At the DFT-r2SCAN level, Ni3Pt2Zn4 (C2/m) shows an energy above hull of 60 meV/atom, a cohesive energy of 3.81 eV/atom, a states at Fermi level of 0.47 per eV per atom, an unenhanced Sommerfeld coefficient of 9.99 mJ/(mol K²), a density of 12.02 g/cm³ and a formation energy with spin-orbit coupling of -0.334 eV/atom.